First-principles data

Q: What does r²SCAN+U give for Cr2F6Sr (C2/m, monoclinic)?
A: The F_vib(50 K) is 44 meV atom⁻¹, the F_vib(100 K) is 41 meV atom⁻¹, the F_vib(200 K) is 25 meV atom⁻¹, the F_vib(298 K) is 1 meV atom⁻¹, the F_vib(600 K) is -116 meV atom⁻¹ and the F_vib(1000 K) is -328 meV atom⁻¹.